Calculated properties

- B$_{13}$CN (space group P2$_{1}$/m, No. 11): r²SCAN+rVV10 conventional cell volume 217.8 Å³, number of formula units Z 2
- SrMg2N2 (space group P-3m1): r²SCAN conventional cell volume (Z = 1) 71.70 Å³
- lead tetraiodide (PbI$_{4}$) (space group R$\bar{3}$m, No. 166): rev-vdW-DF2 conventional cell volume (hexagonal axes) 723.6 Å³, number of atoms in the cell 15
- Sr$_{2}$In$_{6}$Ge (space group P$\bar{3}$m1, No. 164): MACE-MPA-0 (machine-learned potential) conventional cell volume 256.4 Å³, number of formula units Z 1
- Rb$_{3}$K$_{2}$AgBi$_{2}$ (space group R$\bar{3}$m, No. 166): LDA conventional cell volume (hexagonal axes, 24 atoms) 895.4 Å³, volume per atom 37.31 Å³
- CeW$_{2}$B$_{6}$ (space group Immm, No. 71): GGA-PBE conventional cell volume (18 atoms) 189.5 Å³
- Mn$_{2}$CuAu$_{3}$ (space group Cmmm, No. 65): MACE-MPA-0 (machine-learned potential) (remark: doubtful: it relaxed to a cell whose proportions differ from the given one's by over 8%) conventional cell volume 194.1 Å³, number of atoms in the cell 12
- zirconium monoboride (ZrB) (space group Cmcm, No. 63): r²SCAN conventional cell volume 108.4 Å³, number of atoms in the cell 8
- RbO (space group P$\bar{6}$2m, No. 189): WC conventional cell volume (12 atoms) 247.5 Å³
- Bi$_{4}$SeS$_{2}$Te$_{3}$ (space group Pm, No. 6): PET-MAD-S 1.6+D3(BJ) (machine-learned potential) conventional cell volume 609.7 Å³, number of formula units Z 2
- Ca$_{3}$Pt$_{8}$Ag (space group R3m, No. 160): r²SCAN conventional cell volume (hexagonal axes, Z = 3) 657.0 Å³
- AgHg$_{2}$InTe$_{4}$ (space group I$\bar{4}$2m, No. 121): r²SCAN+rVV10 conventional cell volume 545.4 Å³, number of formula units Z 2
- In$_{3}$AlO$_{6}$ (space group Ia$\bar{3}$, No. 206): r²SCAN conventional cell volume 953.6 Å³, number of formula units Z 8, volume per atom 11.92 Å³
- ScGaInAlO$_{6}$ (space group Cm, No. 8): PET-MAD-S 1.6 (machine-learned potential) conventional cell volume 235.8 Å³, number of formula units Z 2
- Cr2Ru (space group Fd-3m): GGA-PBEsol conventional cell volume (Z = 8) 285.8 Å³
- TiSn$_{2}$SiO$_{8}$ (space group C2/m, No. 12): rigid-ion Morse (force field) conventional cell volume (24 atoms) 255.1 Å³